DFT results

Ba$_2$Ti$_2$O$_5$ in P4/mmm | hybrid DFT (HSE06) | theoretical VBM–CBM gap 0.0 eV
Sr2Au4GaGe3 in P-4m2 | DFT (r2SCAN) | bandwidth of hyperbolic dispersion 0.00 eV | mean ε2 over 800–2500 nm (interband only, no Drude term) 28
K$_2$Zn$_3$AlF$_{12}$ in R-3m | DFT (r2SCAN) | ⟨q$_{Bader}$⟩(K) 0.94 e | ⟨q$_{Bader}$⟩(Zn) 1.63 e | ⟨q$_{Bader}$⟩(Al) 2.64 e | ⟨q$_{Bader}$⟩(F) -0.78 e
Cs$_2$MoSCl$_5$ in I4mm | r²SCAN+U+rVV10 | E$_{hull}$ 121 meV per atom | ρ 3.61 g cm⁻³